{"compound": "rhombohedral Cl6InLi2Rb", "space_group": "R-3", "system": "(11-20) slab, film thickness 9.6 Å", "method": "DFT (PBEsol)", "surface energy [J/m²]": 0.22}
{"compound": "tetragonal NbTe4Zr4", "space_group": "I4/m", "system": "(120) slab", "method": "r²SCAN+rVV10", "surface energy [J/m²]": 0.77}